Computed values

formula & space group & method & result \\
\hline
MgNiAs2O7 & P21/c & r²SCAN+U & maximum integrated spin magnetization within an atomic sphere 1.70 μ_B; energy difference E_non-AM − EAM between the most stable non-altermagnetic and altermagnetic orders -0.6 meV per magnetic atom \\
Ca2TiPd3Sb4 & P-4m2 & r²SCAN & maximum integrated spin magnetization within an atomic sphere 0.53 μ_B \\
CuFeP2O7 & #1 & r²SCAN+U & maximum integrated spin magnetization within an atomic sphere 3.58 μ_B \\
VCrCo & #129 & r²SCAN & maximum integrated spin magnetization within an atomic sphere 1.88 μ_B \\